Na2CrSe2 (sodium chromium selenide) [#71]
functional: r²SCAN+rVV10
magnetic moment per formula unit: 0.00 μB